Mo2TaVC4 (R-3m); MACE-MPA-0 (machine-learned potential); unit cell volume (hexagonal axes, 24 atoms): 247.9 Å³
rhombohedral RuNiAl₄ (R3̄m, no. 166); DFT-r2SCAN; conventional cell volume (hexagonal axes, 18 atoms): 283.6 Å³
CdAuGa (Pnma); DFT-r2SCAN; volume of the conventional unit cell (Z = 4): 228.6 Å³
rhombohedral CsBrCl₂ (R3̄m, no. 166); vdW-DF-cx; cell volume V (hexagonal axes, 12 atoms): 379.4 Å³; volume per atom: 31.62 Å³
tetragonal PuPb₂ (I4₁/amd, no. 141); DFT-r2SCAN; conventional cell volume (Z = 8): 694.3 Å³
trigonal Sn₅SSe₉ (P3m1, no. 156); PBE+D3(BJ); unit-cell volume: 379.0 Å³; number of atoms in the cell: 15
hexagonal LiPtGa (P6₃/mmc, no. 194); DFT-r2SCAN; conventional cell volume (Z = 2): 87.18 Å³; volume per atom: 14.53 Å³
trigonal Ni₃CuAl₆ (P3m1, no. 156); SOGGA; unit cell volume (10 atoms): 136.6 Å³
perovskite BaSnO₃; MACE-MPA-0 (machine-learned potential); volume of the unit cell: 73.25 Å³; number of formula units Z: 1
hexagonal La₂Rh₆As₃ (P6̄2m, no. 189); DFT-r2SCAN; unit-cell volume: 199.2 Å³; number of formula units Z: 1; volume per atom: 18.11 Å³
Li2Pt3B (P4332); optB86b-vdW; conventional cell volume (Z = 4): 314.9 Å³; volume per atom: 13.12 Å³
tetragonal SrGa₂S₄ (I422, no. 97); PET-OMat-S (machine-learned potential); unit cell volume (Z = 2): 340.5 Å³; volume per atom: 24.32 Å³
NaAlSn2O6 (R3); DFT-HSE06; unit cell volume (hexagonal axes, Z = 3): 333.8 Å³; volume per atom: 11.13 Å³
tetragonal NaMg₂InSe₄ (I4̄2m, no. 121); PET-MAD-S 1.6+D3(BJ) (machine-learned potential); volume of the conventional unit cell: 444.2 Å³; number of atoms in the cell: 16
Lu2S2Te (Immm); DFT-PBEsol; conventional cell volume (10 atoms): 271.9 Å³
cubic MgSc₃C (Pm3̄m, no. 221); DFT (LDA); unit cell volume: 92.16 Å³; number of atoms in the cell: 5